Calculated properties

AlTe2Br4 [I4/mmm] (carriers: electrons) was studied in HSE06 hybrid DFT (remark: or more), where its effective mass m* of electrons along the axis of largest mass from the HSE06 hybrid functional equals 50 m_e.